{"formula": "tetragonal HgZn3Te4", "sg": "I-42m", "case": "temperature: 300, bands: hse06, carriers: electrons, doping: 19", "xc": "r2SCAN's bands fitted to HSE06's (with spin-orbit coupling)", "HSE06 band gap of the underlying bands, including spin–orbit coupling [eV]": 1.35}
{"formula": "trigonal CaAlSiH", "sg": "P3m1", "case": "temperature: 300, bands: hse06, carriers: holes, doping: 19", "xc": "r2SCAN's bands fitted to HSE06's (with spin-orbit coupling)", "HSE06 band gap of the underlying bands, including spin–orbit coupling [eV]": 0.89}
{"formula": "tetragonal KNa2BN2", "sg": "I4/mmm", "xc": "r2SCAN's bands fitted to HSE06's (with spin-orbit coupling)", "HSE06 band gap of the underlying bands, including spin–orbit coupling [eV]": 3.05}